When Ra2Sc2O5 (Pbam) is calculated with r2SCAN meta-GGA, the volume of the unit cell (18 atoms) is 296.1 Å³.

We ran r2SCAN+rVV10 on C28H18Cl6 (P-1) and found that its cell volume (52 atoms) is 593.3 Å³ and its volume per atom is 11.41 Å³.

When Au1 Ge4 Ni4 Pd1 Rh2 (I4mm) is calculated with r2SCAN+SOC, the volume of the unit cell (24 atoms) is 322.2 Å³.

When Mg6Rh5Zn (Immm) is calculated with r2SCAN meta-GGA, the unit-cell volume (24 atoms) is 359.0 Å³.